Formula & Symmetry & System & Theory & Remark & Result \\
\hline
Zn$_4$BeS$_5$ & I$\bar{4}$m2, No. 119 & n-type carriers & r2SCAN with spin–orbit coupling & - & Seebeck coefficient α for a doping density of 1e+18/cm³ at 900 K -464 μV K⁻¹; Seebeck coefficient α for a doping density of 1e+19/cm³ at 900 K -272 μV K⁻¹; Seebeck coefficient α for a doping density of 1e+20/cm³ at 900 K -123 μV K⁻¹ \\
C$_5$H$_6$S$_4$ & C2/c, No. 15 & - & r2SCAN+rVV10 & - & convex hull distance ΔE$_{hull}$ 136 meV atom⁻¹; cohesive energy of the solid 4.32 eV per atom; density ρ 1.67 g/cm^3 \\
Sn$_3$Ge$_2$Te$_6$ & R$\bar{3}$m, No. 166 & - & r2SCAN+rVV10 & - & imaginary part of the dielectric constant due to interband transitions at 0.5 eV 43; imaginary part of the dielectric constant due to interband transitions at 0.75 eV 19; imaginary part of the dielectric constant due to interband transitions at 1 eV 7.8; imaginary part of the dielectric constant due to interband transitions at 1.25 eV 6.0; imaginary part of the dielectric constant due to interband transitions at 1.5 eV 12; imaginary part of the dielectric constant due to interband transitions at 2 eV 45 \\
SiGe (Ge fraction 0.59375)/SiGe (Ge fraction 0.4375), coherently strained to (001)-oriented Ge & - & - & HSE06 with spin–orbit coupling & - & band offset CBM(second layer) − CBM(first layer) -0.151 eV; band offset VBM(first layer) − VBM(second layer) 0.0800 eV; calculated energy gap of the first layer 0.710 eV; calculated energy gap of the second layer 0.640 eV \\
Sr$_2$PoO$_4$ & Pbam, No. 55 & - & r²SCAN & - & b-axis hole mass m$_h$,b 1.1 mₑ; hole effective mass along the a axis 3.6 mₑ; hole mass parallel to the c-axis 4.6 mₑ \\
Sb$_5$Se & Imm2, No. 44 & - & r2SCAN+rVV10 & - & reflectance at 450 nm 78 %; reflectance at 550 nm 80 %; reflectance at 633 nm 81 %; reflectance at 650 nm 81 % \\
La$_3$SbSe$_2$ & Immm, No. 71 & - & r2SCAN+rVV10 & - & imaginary part of the dielectric constant due to interband transitions at 0.5 eV 6.9; imaginary part of the dielectric constant due to interband transitions at 0.75 eV 2.0; imaginary part of the dielectric constant due to interband transitions at 1 eV 1.2; imaginary part of the dielectric constant due to interband transitions at 1.25 eV 0.96; imaginary part of the dielectric constant due to interband transitions at 1.5 eV 1.3; imaginary part of the dielectric constant due to interband transitions at 2 eV 3.7 \\
ZrSSe/PtS$_2$ vdW heterojunction & - & - & r2SCAN+rVV10 with HSE06 band edges & this method failed a lab check: barrier for holes & band offset VBM(bottom layer) − VBM(top layer) -0.576 eV \\